Simulation summary

When Hf3S5Se (space group P3m1) is calculated with PET-OMAD-S+D3(BJ) (machine-learned potential), the volume of the conventional unit cell is 185.5 Å³ and the number of formula units Z is 1.
We ran PET-MAD-S 1.6 (machine-learned potential) on Ta3TiW4 (space group Cmmm) and found that its volume of the conventional unit cell is 267.0 Å³ and its number of atoms in the cell is 16.
We ran HSE06 hybrid DFT on Co3Al (space group I4/mmm) (remark: doubtful) and found that its volume of the unit cell is 95.64 Å³, its number of atoms in the cell is 8 and its volume per atom is 11.96 Å³.
When ScSF (space group Pnma) is calculated with GGA-PBEsol, the unit cell volume (12 atoms) is 189.6 Å³.
When ordered TaMoS3.5Te0.5 (space group P3m1) is calculated with rev-vdW-DF2, the cell volume is 234.9 Å³ and the number of atoms in the cell is 12.
We ran r2SCAN meta-GGA on Tl2HgF6 (space group F-43m) and found that its unit cell volume is 697.3 Å³ and its number of formula units Z is 4.
When Ag2CdSnSe3S (space group Cm) is calculated with r2SCAN+rVV10, the cell volume (16 atoms) is 426.6 Å³.
We ran r2SCAN meta-GGA on V6NiAu (space group Pm-3) and found that its unit-cell volume is 108.4 Å³ and its number of formula units Z is 1.
We ran r2SCAN meta-GGA on ordered Zr0.5Ti0.5N (space group P63/mmc) and found that its unit-cell volume is 86.96 Å³ and its number of atoms in the cell is 8.
We ran r2SCAN+U+rVV10 on Ca3Mo2O7 (space group Cc) and found that its unit cell volume (48 atoms) is 604.8 Å³ and its volume per atom is 12.60 Å³.
When GeCSi6 (space group P-42m) is calculated with PET-MAD-S 1.6 (machine-learned potential), the unit cell volume is 139.6 Å³ and the number of atoms in the cell is 8.
We ran MACE-MPA-0+D3(BJ) (machine-learned potential) on Al4TeSe2S (space group P31m) and found that its volume of the conventional unit cell is 607.5 Å³ and its number of formula units Z is 3.
We ran GGA-PBE on YGaAl2N4 (space group P3m1) and found that its cell volume is 101.5 Å³ and its number of formula units Z is 1.
We ran GGA-PBE on La2O2Te (lanthanum oxytelluride) (space group I4/mmm) and found that its unit cell volume (Z = 2) is 226.2 Å³.
When MgF2 (space group Cmce) is calculated with PET-MAD-S 1.6+D3(BJ) (machine-learned potential), the cell volume is 140.3 Å³ and the number of atoms in the cell is 12.
When zirconium thallium carbide MAX phase is calculated with r2SCAN meta-GGA, the volume of the unit cell is 148.4 Å³, the number of atoms in the cell is 8 and the volume per atom is 18.55 Å³.
We ran r2SCAN meta-GGA on K2HfCl6 (space group P21/c) and found that its cell volume is 526.9 Å³ and its number of formula units Z is 2.
We ran r2SCAN+rVV10 on Cs2YP2S7 (space group C2) and found that its conventional cell volume (Z = 4) is 1284 Å³.
We ran r2SCAN+rVV10 on Cs3AlSb2 (space group Ibam) and found that its cell volume is 1050 Å³ and its number of atoms in the cell is 24.
When ZrN (space group P-62m) is calculated with GGA-PBEsol, the unit cell volume is 77.30 Å³ and the number of formula units Z is 3.
We ran r2SCAN+U on NaNpF6 (space group Fm-3m) and found that its unit cell volume (32 atoms) is 656.0 Å³.
We ran PBE+D3(BJ) on ZrPt3S6Se2 (space group P3m1) and found that its volume of the conventional unit cell (12 atoms) is 230.3 Å³.
When SrAlHO2 (space group P4/mmm) is calculated with r2SCAN meta-GGA, the unit cell volume (5 atoms) is 52.50 Å³.
We ran r2SCAN meta-GGA on AcPtH2 (space group P-6m2) and found that its unit cell volume is 65.84 Å³, its number of formula units Z is 1 and its volume per atom is 16.46 Å³.